half-Heusler IrSbTi
functional: DFT-LDA
lowest Γ-point phonon frequency excluding acoustic modes (imaginary reported as negative): 201.9 1/cm

Sn2TiO4 in P42/mbc, +4.5% biaxial strain in the (001) plane
functional: r2SCAN meta-GGA
directionally averaged hole effective mass (harmonic mean): 1.020 m0
total energy per atom referenced to zero strain: 25.41 meV per atom
mean in-plane stress σ_∥ (positive = tensile): 5.591 GPa